First-principles data

r²SCAN predicts that LaPdGa (P-62m, No. 189) has a wavelength (dip in reflectance) of 410 nm and a reflectance (dip in reflectance) of 41 %.

r²SCAN gives ZrTaC2 (R-3m, No. 166) a wavelength (dip in reflectance) of 580 nm and a reflectance (dip in reflectance) of 25 %.